K3PbMg2Cl9 [P-3m1]; r2SCAN shifted to the HSE06 gap + SOC; RI at 589 nm (polarization ⊥ c): 1.75; refractive index along the c axis at 589 nm: 1.79
SrLaCuTeSe2 [Cmcm]; r2SCAN+rVV10; calculated minimum vertical band gap in the presence of SOC: 1.29 eV
BaSi6N8 [No. 44], N vacancy, site 4c at 0.22 0 0.54; r2SCAN with HSE06 band edges; number of unpaired electrons per defect of charge +2: 1; number of unpaired electrons per defect of charge +1: 0.00; number of unpaired electrons per defect of charge 0: 1; number of unpaired electrons per defect of charge -1: 0.00; number of unpaired electrons per defect of charge -2: 1
LaMg3 [No. 194]; r²SCAN; volume-normalised absorption cross-section of a small spherical particle in water over 400–700 nm: 23 μm²/μm³; volume-normalised absorption cross-section of a small spherical particle in water over 700–1350 nm: 5.5 μm²/μm³
La3TiO6 [No. 36]; r2SCAN+U; energy gain ΔE of the spin-spiral (SS) state vs. the lowest collinear state: 0.0 meV per magnetic atom; angular deviation δθ from collinearity for the nearest twisted spin pair in the magnetic spiral: 0.00 °; magnitude of the spin-spiral wave vector q: 0 ° per nm
Sn3GeO8 [No. 148]; r²SCAN; minimum optical phonon frequency ω_min at the Γ point (imaginary modes negative): 98.85 cm⁻¹; lattice thermal conductivity at 300 K, averaged over x, y and z: 11.54 W/(m K); lattice thermal conductivity perpendicular to the c axis at 300 K: 11.63 W/(m K); lattice contribution to the c-axis thermal conductivity at 300 K: 11.37 W/(m K); isotopically pure lattice thermal conductivity κ_pure at 300 K, averaged over x, y and z: 11.82 W/(m K)
LiCrP2S7 [No. 5]; r2SCAN+rVV10; electron density-of-states effective mass: 9.5 m_0; effective density of states in the conduction band at 300 K: 7.3e+20 per cm³; energy offset of the next same-spin conduction band: 0.07 eV; effective mass (holes): 4.1 m_0; density of states effective mass of holes: 6.1 m_0; 300 K effective density of valence-band states NV: 3.8e+20 per cm³
CaSbAsO6 [P-31c], at 600 K; r²SCAN; frequency at which the normalised accumulated lattice thermal conductivity reaches 50%: 85 cm⁻¹; frequency at which the normalised accumulated lattice thermal conductivity reaches 90%: 224 cm⁻¹